Calculated properties

Calculations on MgNi3Zn4 [P4/mmm] with r2SCAN yield a bulk modulus of 125 GPa.
Calculations on GeP3 [R-3m] with r2SCAN yield a bulk modulus of 53 GPa.
With r2SCAN, we obtain for LaPd4Ga2Al [R-3m] a bulk modulus of 114 GPa.
With LDA, we obtain for zinc-blende AlSb a bulk modulus of 57 GPa. In experiments on AlSb (F-43m), the bulk modulus is 59.3 GPa (single crystal, 300 K).
With PBEsol, we obtain for Ba2SH2 [I4/mmm] a bulk modulus of 41 GPa.
With r2SCAN, we obtain for RbBaLuSeO6 [F-43m] a bulk modulus of 146 GPa.
With PBEsol, we obtain for PdPtB [Pmn21] (SL with (m, n) = (1, 1)) a bulk modulus of 220 GPa.
Calculations on MgAu2 [I4/mmm] with r2SCAN yield a bulk modulus of 108 GPa.
Calculations on Ca2NF [Fd-3m] with HSE06 yield a bulk modulus of 73 GPa.
Calculations on YSn [Cmcm] with r2SCAN yield a bulk modulus of 68 GPa.
With r2SCAN, we obtain for Ca3Ni2GeSi3O15 [P-1] a bulk modulus of 142 GPa.
Calculations on ZrHfSnS6 [P3m1] with rev-vdW-DF2 yield a bulk modulus of 37 GPa.
With PBEsol, we obtain for ordered Sn0.5Si0.5SSe [C2] a bulk modulus of 18 GPa.
With r2SCAN+rVV10, we obtain for CsSmMnSe3 [Cmcm] a bulk modulus of 27 GPa.
Calculations on KLa4In2N3 [R-3m] with PBEsol yield a bulk modulus of 52 GPa.
Calculations on SrCuZn2Sn [Imm2] with PET-MAD-S 1.6 (machine-learned potential) yield a bulk modulus of 55 GPa.
Calculations on Ti2ZnGe3 [Amm2] with r2SCAN yield a bulk modulus of 119 GPa.
With r2SCAN, we obtain for NdP5O14 [P21/c] a bulk modulus of 57 GPa.
With r2SCAN, we obtain for MgMnIn4S8 [R3m] a bulk modulus of 73 GPa.
With r2SCAN, we obtain for Pt2SnSb3 [Pm] a bulk modulus of 110 GPa.
With r2SCAN, we obtain for Ni3RhPt2 [P4/mmm] a bulk modulus of 234 GPa.
Calculations on BaAg2CrS4 [I222] with r2SCAN yield a bulk modulus of 43 GPa.
With r2SCAN, we obtain for Ca4Au3Si [Pmm2] a bulk modulus of 51 GPa.
Calculations on AsP3 [Cm] with r2SCAN+rVV10 yield a bulk modulus of 34 GPa.